{"formula": "MnZnTe2", "sg": "P-4m2, #115", "xc": "r2SCAN+rVV10", "cell volume V (4 atoms) [Å³]": 117.7}
{"formula": "BiHgNaS4", "sg": "I-4, #82", "xc": "r2SCAN+SOC", "cell volume [Å³]": 421.3, "number of atoms in the cell": 14, "volume per atom [Å³]": 30.09}
{"formula": "ordered Bi2Se0.5Te2.5", "sg": "Cm, #8", "xc": "LDA", "unit cell volume [Å³]": 628.8, "number of atoms in the cell": 20}
{"formula": "hafnium tin carbide MAX phase", "xc": "LAK", "cell volume V (Z = 2) [Å³]": 142.6}
{"formula": "Al3Ir3Ti2HfMg3", "sg": "Imm2, #44", "xc": "PET-OMAD-S+D3(BJ) (machine-learned potential)", "cell volume V (24 atoms) [Å³]": 356.6}
{"formula": "Bi3GaMgTe", "sg": "P-3m1, #164", "xc": "rev-vdW-DF2", "conventional cell volume (12 atoms) [Å³]": 398.4}
{"formula": "SnTi2ZrO8", "sg": "Imm2, #44", "xc": "SevenNet-0 (machine-learned potential)", "cell volume V [Å³]": 284.6, "number of atoms in the cell": 24}
{"formula": "ordered Hf0.75Ti0.25TaSi", "sg": "Amm2, #38", "xc": "PBEsol", "volume of the unit cell [Å³]": 411.0, "number of atoms in the cell": 24, "volume per atom [Å³]": 17.13}
{"formula": "Zn3HgCd2S6", "sg": "P3m1, #156", "xc": "vdW-DF-C09", "unit cell volume (12 atoms) [Å³]": 262.7}
{"formula": "In8Pd2Ce", "sg": "C2/m, #12", "xc": "PBEsol", "unit cell volume [Å³]": 496.4, "number of atoms in the cell": 22}
{"formula": "Zr3TiN", "sg": "Pm-3m", "xc": "N12", "cell volume V (5 atoms) [Å³]": 88.14}
{"formula": "TaOBr2", "sg": "C2/m, #12", "xc": "vdW-DF-cx", "volume of the unit cell (16 atoms) [Å³]": 391.0}